Simulation summary

Compound; Symmetry; Case; Theory; Remark; Result
Au3Cu5Sn8; P3m1; neutral Sn monovacancy (site 6 of 8), 48-atom supercell, referenced to the pure elements; DFT-PBEsol; -; defect formation energy 1.53 eV
CaLa2Li3; P4/mmm; -; HISS; -; volume 31.5 Å³/atom
AgCoF3; R-3c; -; GW (G0W0@r2SCAN); -; "calculated least direct gap 3.30 eV; calculated band gap with spin-orbit coupling 3.24 eV; quasiparticle weight at valence top 0.72; quasiparticle weight at conduction bottom 0.84"
Cs4TcSiS6; P1; -; r2SCAN+rVV10; -; "electron mass (at 12° from [10−1]) 7.8 m_e; electron mass (at 14° from b) 8.7 m_e; electron mass (at 21° from [1−11]) 18 m_e"
Y3CuGeS7; P6_3; Sb dopant on a Ge site, growth conditions giving the lowest defect formation energy; r2SCAN with HSE06 band edges; -; formation energy with Fermi level in mid gap 1.29 eV
CaDyOs2Si2; P4/nmm; -; DFT-r2SCAN; -; volume 19.7 Å³/atom
Li2CoMn(PO4)2; P2_1/m; -; r2SCAN+U; -; energy of formation -2.40 eV/atom
elpasolite Cs2NaScF6; Fm-3m; F vacancy; r2SCAN with HSE06 band edges; -; "unpaired electrons (charge +1) 0.00; unpaired electrons (charge 0) 1"
Pb4CdSe2Te3; R3m; -; DFT-r2SCAN; -; mean electron mass 0.19 m_e
ordered Cd0.5Hg0.5Se0.5Te0.5; P3m1; Cl dopant on a Se site (site 1 of 3), 1-in-9 replacement; DFT-HSE06; doubtful; "net spin moment of the cell 0.000 μB; largest spin moment on one atom 0.000 μB"
CoNi2Ge; P4/mmm; -; DFT-HSE06; -; calculated band gap 0.00 eV
HfMoCo4; F-43m; -; DFT-r2SCAN; -; energy of formation -0.08 eV/atom